Computed values

We ran r2SCAN on BaBiO₆Pt (P312, #149) and found that its total magnetic moment is 1.00 μB per formula unit.
We ran r2SCAN+rVV10 on NOPZr₂ (P4/nmm, #129) and found that its total magnetic moment is 0.00 μB per formula unit.
We ran PBEsol on Hf10Ga3PbSnC6 (P3m1) and found that its total magnetic moment is 0.00 μB per formula unit.
We ran WC on GdIn₃Pd₂ (P6/mmm, #191) (remark: another spin order may be lower) and found that its total magnetic moment is 7.12 μB per formula unit.
When Hf2VAu (P4/nmm) is calculated with r2SCAN, the total magnetic moment is 0.2 μB per formula unit.
We ran WC on γ′-Ni3Al (Pm-3m) (remark: doubtful: the smearing may have much effect on the result) and found that its total magnetic moment is 0.39 μB per formula unit.
When Cs₂CuF₆Fe (Fm-3m, #225) is calculated with r2SCAN+U, the total magnetic moment is 0.00 μB per formula unit.
We ran r2SCAN+rVV10 on NaSO₃F·H₂O (Cc, #9) and found that its total magnetic moment is 0.00 μB per formula unit.
We ran r2SCAN+U on FeCrO3 (R3c) and found that its total magnetic moment is 0.00 μB per formula unit.
When disilicon dinitride oxide (Pbcn, #60) is calculated with r2SCAN, the total magnetic moment is 0.00 μB per formula unit.
We ran r2SCAN on Lu₃Mn₂O₇ (I4/mmm, #139) (remark: another spin order may be lower) and found that its total magnetic moment is 8.9 μB per formula unit.
We ran r2SCAN on Ga₅Si (P-1, #2) and found that its total magnetic moment is 0.00 μB per formula unit.
When IrLiTe₂ (P-3m1, #164) is calculated with r2SCAN+rVV10, the total magnetic moment is 0.00 μB per formula unit.
When HS₂Y (P2₁/m, #11) is calculated with r2SCAN, the total magnetic moment is 0.00 μB per formula unit.
When delafossite CuEuO₂ is calculated with r2SCAN, the total magnetic moment is 6.0 μB per formula unit.
When AgF₈Hg (C2/m, #12) is calculated with PBE, the total magnetic moment is 0.00 μB per formula unit.